ScIrIn2 (Cmcm); DFT (r2SCAN); color coordinate L* 77; colour parameter a* 0.00; b* coordinate in CIELAB colour space -2; CIELAB chroma C* 2